Computed values

formula  space group  system  functional  remark  result
NiPt3Si8  Pm-3m  (110)-plane biaxial strain: -1.2%  PET-OMAD-S (machine-learned potential)  -  mean atomic volume 15 A^3/atom
Sr3Zn2O4Cl2  I4/mmm  -  DFT (r2SCAN)  -  valence-band separation Ev1 − Ev2 0.03 eV
LaRhSn2  Cmcm  (001) surface, 9.2 Å film  r2SCAN+SOC  doubtful: it includes the strain energy of another functional's geometry  specific surface energy 1.0 J/m²
Ta5AlGe2  I4/mcm  -  DFT (r2SCAN)  -  calculated energy gap 0.0 eV